Computed values

At the r2SCAN with spin–orbit coupling level, V2Ru3Ga (space group P4/mmm) shows an orbital contribution to the V magnetic moment with spins oriented along the c axis of 0.002 μB and a m_L(V) with spins along the a direction of -0.002 μB.
At the r2SCAN with spin–orbit coupling level, VCr3Al2 (space group P4mm) shows an orbital contribution to the V magnetic moment with spins oriented along the c axis of -0.023 μB and a m_L(V) with spins along the a direction of -0.017 μB.
According to r2SCAN with spin–orbit coupling, trigonal NiRh2Pd2 (space group P-3m1, No. 164) has an orbital contribution to the Ni magnetic moment with spins oriented along the c axis of 0.067 μB, an orbital contribution to the Pd magnetic moment with spins oriented along the c axis of 0.028 μB and a m_L(Ni) with spins along the a direction of 0.060 μB.
According to r2SCAN with spin–orbit coupling, monoclinic CrNi2Pt8 (space group C2/m, No. 12) has a Cr orbital moment for magnetization along the b axis of 0.113 μB, a Ni orbital moment for magnetization along the b axis of -0.008 μB, a chromium orbital moment m_orb for the [0.27 0 1] spin direction of 0.081 μB and a nickel orbital moment m_orb for the [0.27 0 1] spin direction of 0.007 μB.